Task: estimate the r2SCAN+rVV10 result for orthorhombic sulfur dioxide (Aea2).
Answer: B_0 12 GPa

Task: estimate the r2SCAN+SOC result for electrons in orthorhombic BaSmCuS3 (Cmcm).
Answer: maximum S²σ/τ at room temperature 3.8 ×10¹⁰ W/(m K² s), maximum S²σ/τ at 600 K 11 ×10¹⁰ W/(m K² s) and maximum S²σ/τ at 900 K 19 ×10¹⁰ W/(m K² s)

Task: estimate the r2SCAN+rVV10 result for orthorhombic Hg2SnI2 (Cmmm).
Answer: ΔE_f -0.25 eV/atom

Q: What does DFT (r2SCAN) give for tetragonal V2Ru3Pt (I41/amd)?
A: The imaginary dielectric function ε_2 (interband only) at 3 eV is 29 and the imaginary dielectric function ε_2 (interband only) at 5 eV is 7.5.

Q: What does DFT (r2SCAN) give for monoclinic ScPd6Ga2 (C2/m)?
A: The principal component of the electric field gradient at the scandium site is 1.74 ×10²¹ V/m², the η of the EFG at Sc is 0.38, the abs(C_Q) for Sc is 9.24 MHz, the maximum scandium nuclear quadrupole resonance (NQR) frequency is 1.95 MHz, the principal component of the electric field gradient at the gallium site is -1.53 ×10²¹ V/m² and the η of the EFG at Ga is 0.05.

Q: What does DFT (r2SCAN) give for monoclinic ZrNbTi2Si4 (Pm)?
A: The D(E) averaged from about 0.2 eV below to about 0.2 eV above E_F is 0.443 states/eV per atom.

Task: estimate the DFT (r2SCAN) result for orthorhombic Sc6Pd5Ga (Cmmm).
Answer: lightness in the CIE L*a*b* color space 69, CIELAB red-green coordinate a* 9, colour coordinate b* 19 and chroma (C*_ab) 20

Q: What does DFT (r2SCAN) give for tetragonal ordered Hf0.5Ti0.5SiS4 (I-4m2) (-2.25% uniaxial strain along [100])?
A: The ΔE vs. the undeformed cell is 4.432 meV atom⁻¹ and the uniaxial stress (+ tensile, − compressive) is -3.256 GPa.

Q: What does HISS give for hexagonal Fe3GaC2 (P63/mmc)?
A: The D(E) averaged from about 0.4 eV below to about 0.4 eV above E_F is 0.248 states/eV per atom, the spin polarisation in the vicinity of the Fermi level is 12.52 % and the largest atomic spin magnetic moment is 2.487 Bohr magnetons.

Q: What does DFT (r2SCAN) give for non-crystalline Co29Ni56Si15 (remark: a learned potential made the glass; some cells are partly ordered)?
A: The harmonic lattice specific heat C_V at 500 K is 0.445 kJ/(kg K) and the harmonic lattice specific heat C_V at 600 K is 0.450 kJ/(kg K).

Q: What does r2SCAN+rVV10 give for triclinic C10H11NO2S (P-1)?
A: The electron effective mass for density of states calculations is 13 m_e, the 300 K effective density of conduction-band states N_C is 1.2e+21 per cm³, the energy separation to the next conduction band is 0.05 eV, the effective hole mass is 19 m_e, the m_h* (DOS) is 17 m_e and the valence-band effective DOS at room temperature is 1.7e+21 per cm³.

Q: What does DFT (r2SCAN) give for antiperovskite Nd3InN (Pm-3m)?
A: The B_0 is 81 GPa.

Task: estimate the hybrid DFT (HSE06) result for a Si vacancy in trigonal ScSiTe3 (P-31m) (remark: further charges may be stable).
Answer: transition level ε(2+/+) measured from the VBM 0.38 eV, transition level ε(2+/+) measured down from the CBM 0.86 eV, transition level ε(+/0) measured from the VBM 0.48 eV, transition level ε(+/0) measured down from the CBM 0.76 eV, transition level ε(0/-) measured from the VBM 0.73 eV and transition level ε(0/-) measured down from the CBM 0.51 eV

Task: estimate the DFT (r2SCAN) result for Na on Si(001).
Answer: energy per unit interface area 0.35 J m⁻²

Task: estimate the r2SCAN with HSE06 band edges result for a C dopant on a B site in orthorhombic magnesium tetraboride (Pnma) (site 4c at 0.22 0.25 0.85, in the growth that favours it most) (remark: further charges may be stable).
Answer: formation energy at the VBM for charge state +1 1.22 eV

Task: estimate the DFT (r2SCAN) result for tetragonal Mg5NiAg (P4/mmm).
Answer: imaginary dielectric function ε_2 (interband only) at 3 eV 6.0 and imaginary dielectric function ε_2 (interband only) at 5 eV 2.0

Task: estimate the DFT-PBEsol result for TaPtCuAl (F-43m).
Answer: B_0 204 GPa

Q: What does DFT (r2SCAN) give for orthorhombic Ni6GaAl5 (Cmmm)?
A: The unscreened plasma frequency is 6.70 eV, the square root of the mean-square Fermi velocity is 7.16 ×10⁵ m/s, the ρ_0λ product is 8.09 ×10⁻¹⁶ Ω m², the lowest plasma frequency ω_p is 6.62 eV, the largest principal value of ω_p is 6.83 eV and the product of resistivity and electron mean free path along the most favourable axis is 7.93 ×10⁻¹⁶ Ω m².

Q: What does LMBJ give for NaBaHgBi (F-43m) (+1.5% biaxial strain in the (111) plane, other dimensions held)?
A: The CBM effective mass is 0.22 m_e.

Task: estimate the DFT (r2SCAN) result for tetragonal Mg4Au3Ge (P4/mmm).
Answer: reflectivity for light of wavelength 450 nm 82 %, reflectivity for light of wavelength 550 nm 88 %, reflectivity for light of wavelength 633 nm 88 % and reflectivity for light of wavelength 650 nm 88 %

Q: What does DFT (r2SCAN) give for CoPt2Ni (P-1)?
A: The mean atomic volume is 13.5 A^3/atom.

Task: estimate the DFT (r2SCAN) result for monoclinic Ta2RuPt6 (C2/m).
Answer: imaginary dielectric function ε_2 (interband only) at 0.5 eV 87, imaginary dielectric function ε_2 (interband only) at 0.75 eV 56, imaginary dielectric function ε_2 (interband only) at 1 eV 49, imaginary dielectric function ε_2 (interband only) at 1.25 eV 43, imaginary dielectric function ε_2 (interband only) at 1.5 eV 39 and imaginary dielectric function ε_2 (interband only) at 2 eV 27

Task: estimate the DFT (r2SCAN) result for LuNbO4 (P2/c).
Answer: average LO phonon energy 71 meV

Q: What does r2SCAN with HSE06 band edges give for B vacancy in NaPbB5O9 (P21/c) (site 4e at 0.41 0.56 0.13)?
A: The transition level ε(-/3-) measured from the VBM is 3.05 eV and the transition level ε(-/3-) measured down from the CBM is 2.89 eV.